{"formula": "GaAuZr", "sg": "F-43m", "xc": "PBEsol", "volume of the unit cell (12 atoms) [Å³]": 240.5}
{"formula": "Hf4LaN6", "sg": "Cmcm", "xc": "r²SCAN", "cell volume V (Z = 4) [Å³]": 567.6}
{"formula": "NiZrSi2", "sg": "Cmcm", "xc": "r²SCAN", "volume of the conventional unit cell [Å³]": 232.5, "number of atoms in the cell": 16}
{"formula": "CuAsN2", "sg": "I-42d", "xc": "vdW-DF2", "cell volume [Å³]": 201.6, "number of formula units Z": 4}